Calculated properties

Within r2SCAN+U, F5OV3 (C2/m) (temperature: 600 K) is found to have a cubic forces at classical thermal displacements percent of harmonic of 27, a four phonon percent of heat carrying phonons scattering of 16 and a tunnelling percent of conductivity of 18.

Hf2N3Y (I4/mmm) was studied in MS0 (remark: doubtful: the pseudopotential, basis or grid may have caused an error), where its energy of formation equals -1.75 eV per atom.

RhRu (P-6m2) was studied in r2SCAN, where its shear modulus equals 148 GPa and its Young's modulus equals 384 GPa.

LuZrF7 (P21) was studied in r2SCAN, where its quadrupole coupling size (Zr) equals 10.2 MHz and its highest NQR line (Zr) equals 2.72 MHz.

Within r2SCAN, Mg14NiGa (Amm2) is found to have a width of hyperbolic range of 0.00 eV and a mean interband ε2 from 800 to 2500 nm of 74.

Within r2SCAN, MnP2SrTc (I-4m2) is found to have a field gradient Vzz (P) of -0.19 ×10²¹ V/m² and a field gradient's asymmetry (P) of 0.79.

Within PET-OMat-S (machine-learned potential), AuKSe2 (P4/mbm) is found to have a lowest optical phonon at the zone centre (negative if imaginary) of 14.38 cm⁻¹, a mean lattice thermal conductivity at 300 K of 1.980 W/(m K), a lattice thermal conductivity across the c axis at 300 K of 0.392 W/(m K), a lattice thermal conductivity along the c axis at 300 K of 5.157 W/(m K) and a mean lattice thermal conductivity at 300 K with a single isotope of each element of 1.997 W/(m K).

amorphous Ni66Si34 was studied in r2SCAN (remark: a learned potential made the glass), where its Kubo-Greenwood resistivity at 300 K equals 150 μΩ cm.

Within r2SCAN, Nb8Pd (Fmmm) is found to have a volume of 17.6 Å³ per atom.

Within r2SCAN+U+rVV10, Br2CoO3Sb2 (P-1) is found to have a net moment of 0.00 μB per atom.

AsSTb (Pnma) was studied in r2SCAN, where its sunlight absorbed by an opaque piece equals 55 %, its daylight through a 10 nm film equals 36 %, its width of hyperbolic range equals 0.00 eV and its mean interband ε2 from 800 to 2500 nm equals 19.

Within r2SCAN+rVV10, Rb2S2 (P-62m) is found to have a mean Bader charge (Rb) of 0.80 e and a mean Bader charge (S) of -0.80 e.